Computed values

Formula  Theory  Remark  Result
Mo3Pb on a-HfO2  r2SCAN meta-GGA  a learned potential made the glass  work function of the parted electrode 4.197 eV; unrelaxed work of separation 0.557 J/m²
largely disordered MoTl on a-ZrO2, with 7 interfacial O atoms per nm²  r2SCAN meta-GGA  a learned potential made the glass  work function of the parted electrode 4.634 eV
crystalline Al3Ti on a-HfSiO4, with 7 interfacial O atoms per nm²  r2SCAN meta-GGA  a learned potential made the glass  work function of the parted electrode 4.264 eV; unrelaxed work of separation 1.560 J/m²
largely disordered La3Cr on a-ZrO2, with 2 interfacial O atoms per nm²  r2SCAN meta-GGA  a learned potential made the glass  work function of the parted electrode 2.745 eV; unrelaxed work of separation 4.377 J/m²
largely disordered NiPb on a-HfO2, with 7 interfacial O atoms per nm²  r2SCAN meta-GGA  a learned potential made the glass  work function of the parted electrode 4.239 eV
crystalline TiZrN2 on a-Al2O3, with 7 interfacial O atoms per nm²  r2SCAN meta-GGA  a learned potential made the glass  work function of the parted electrode 4.877 eV
crystalline Ni3W on a-ZrO2, with 4.5 interfacial O atoms per nm²  r2SCAN meta-GGA  a learned potential made the glass  work function of the parted electrode 5.867 eV; unrelaxed work of separation 2.945 J/m²
crystalline Os3Ta on a-Al2O3  r2SCAN meta-GGA  a learned potential made the glass  work function of the parted electrode 4.639 eV; unrelaxed work of separation 2.748 J/m²
Hf3Ru on a-HfSiO4  r2SCAN meta-GGA  a learned potential made the glass  work function of the parted electrode 3.36 eV; unrelaxed work of separation 2.96 J/m²
Pb3Ta on amorphous Al2O3  r2SCAN meta-GGA  a learned potential made the glass  work function of the parted electrode 3.918 eV; unrelaxed work of separation 0.271 J/m²
crystalline V3Nb on a-ZrO2, with 7 interfacial O atoms per nm²  r2SCAN meta-GGA  a learned potential made the glass  work function of the parted electrode 5.216 eV; unrelaxed work of separation 3.698 J/m²
Ca3Sr on a-Al2O3  r2SCAN meta-GGA  a learned potential made the glass  work function of the parted electrode 2.717 eV
largely disordered Pb3Zr on a-Al2O3, with 4.5 interfacial O atoms per nm²  r2SCAN meta-GGA  a learned potential made the glass  work function of the parted electrode 4.373 eV
Ba3Rh on amorphous Al2O3  r2SCAN meta-GGA  a learned potential made the glass  work function of the parted electrode 2.284 eV
crystalline V3YN4 on a-ZrO2, with 2 interfacial O atoms per nm²  r2SCAN meta-GGA  a learned potential made the glass  work function of the parted electrode 4.167 eV; unrelaxed work of separation 3.133 J/m²
largely disordered LuRu on a-HfO2, with 2 interfacial O atoms per nm²  r2SCAN meta-GGA  a learned potential made the glass  work function of the parted electrode 3.351 eV; unrelaxed work of separation 4.481 J/m²